Calculated properties

r2SCAN run on La2MnS5Sc (Cmc21, #36) finished: states at the Fermi level per eV per atom of its element (La 5d) = 0.46, states at the Fermi level per eV per atom of its element (La 4f) = 0.21, states at the Fermi level per eV per atom of its element (Mn 3d) = 0.72, states at the Fermi level per eV per atom of its element (Sc 3d) = 1.35, states at the Fermi level per eV per atom of its element (S 3p) = 0.047
r2SCAN run on LaGaSnGe (Pmmm) finished: states at the Fermi level per eV per atom of its element (Ge 4s) = 0.035, states at the Fermi level per eV per atom of its element (Ge 4p) = 0.43
r²SCAN+rVV10 run on Nb2Se3 (P21/m, #11) finished: states at the Fermi level per eV per atom of its element (Nb 4d) = 0.66, states at the Fermi level per eV per atom of its element (Se 4p) = 0.13
r2SCAN run on BaRh2In2 (C2/m) finished: states at the Fermi level per eV per atom of its element (Ba 5d) = 0.18, states at the Fermi level per eV per atom of its element (Rh 4d) = 0.38, states at the Fermi level per eV per atom of its element (In 5s) = 0.036, states at the Fermi level per eV per atom of its element (In 5p) = 0.23
r²SCAN+rVV10 run on TlSn2Cl6 (C2/m) finished: states at the Fermi level per eV per atom of its element (Tl 6s) = 0.004, states at the Fermi level per eV per atom of its element (Tl 6p) = 0.009, states at the Fermi level per eV per atom of its element (Sn 5s) = 0.23, states at the Fermi level per eV per atom of its element (Sn 5p) = 0.088, states at the Fermi level per eV per atom of its element (Cl 3p) = 0.097
r2SCAN run on Au6MgSn (P4/mmm, #123) finished: states at the Fermi level per eV per atom of its element (Au 5d) = 0.095, states at the Fermi level per eV per atom of its element (Sn 5s) = 0.11, states at the Fermi level per eV per atom of its element (Sn 5p) = 0.63
r2SCAN run on Co5Ga4Nb (P4/mmm, #123) finished: states at the Fermi level per eV per atom of its element (Nb 4d) = 0.52, states at the Fermi level per eV per atom of its element (Co 3d) = 0.39, states at the Fermi level per eV per atom of its element (Ga 4s) = 0.010, states at the Fermi level per eV per atom of its element (Ga 4p) = 0.11
r2SCAN run on In3La3Pd2Rh (P-62m, #189) finished: states at the Fermi level per eV per atom of its element (La 5d) = 0.83, states at the Fermi level per eV per atom of its element (La 4f) = 0.12, states at the Fermi level per eV per atom of its element (Rh 4d) = 0.48, states at the Fermi level per eV per atom of its element (Pd 4d) = 0.13, states at the Fermi level per eV per atom of its element (In 5s) = 0.033, states at the Fermi level per eV per atom of its element (In 5p) = 0.66